Simulation summary

[r2SCAN+U] ludwigite-type Ni5SnO10B2 in Pnma: largest altermagnetic splitting = 0.05 eV, mean altermagnetic splitting = 0.006 eV, lead of the best altermagnetic order over the best other = 0.6 meV per magnetic atom
[r2SCAN+U] Fe2O5As in Pnma: largest altermagnetic splitting = 0.06 eV, mean altermagnetic splitting = 0.004 eV, lead of the best altermagnetic order over the best other = 15.4 meV per magnetic atom